Calculated properties

| formula | symmetry | method | remark | result |
|---|---|---|---|---|
| rhombohedral B2 Ca1 Pt7 Sr2 | R3̄m, #166 | r2SCAN | - | C11 254 GPa; C12 98.4 GPa; C13 85.4 GPa; C33 248 GPa; C44 49.1 GPa; C14 7.9 GPa |
| monoclinic Sc3 Se1 Si1 | P2₁/m, #11 | r2SCAN | - | C11 114 GPa; C12 50.6 GPa; C13 39.1 GPa; C22 134 GPa; C23 36.2 GPa; C33 141 GPa |
| orthorhombic In1 La1 Zn3 | Cmme, #67 | r2SCAN | - | C44 47.7 GPa; C55 51.8 GPa; C66 54.9 GPa |
| cubic Be13 Y1 | Fm3̄c, #226 | r2SCAN | - | C11 306 GPa; C12 17.3 GPa; C44 125 GPa |
| hexagonal Ho2 Rh1 Si3 | P6₃/mmc, #194 | r2SCAN | - | C11 277 GPa; C12 93.1 GPa; C13 50.8 GPa; C33 158 GPa; C44 68.0 GPa |
| NiCoP2O7 | C2 | r2SCAN+U | - | C44 99.1 GPa; C55 71.2 GPa; C66 26.2 GPa; C15 15.5 GPa; C25 22.2 GPa; C35 15.9 GPa |
| monoclinic Ag1 Ba1 S6 Sn2 | C2/c, #15 | r2SCAN+rVV10 | elastically unstable | C46 2.5 GPa |
| monoclinic Cr1 Nb2 Se4 | C2/m, #12 | r2SCAN | - | C46 4.6 GPa |